Calculated properties

Formula; Space group; Case; Method; Empty surface states below conduction bottom [eV]; Tensile surface stress averaged over directions [N/m]
La2O2(CN2) (lanthanum oxycyanamide); P-3m1; (0001) surface plane, terminated by O over La; r2SCAN; 0.13; 3.7
thortveitite-type manganous pyrophosphate; C2/m; (11-1) surface plane, terminated by a half-occupied layer of O over a half-occupied layer of O and P; r2SCAN+U; 0.30; 2.3